BaMg5Si3 (Cmcm, #63) by HSE → theoretical band gap 0.06 eV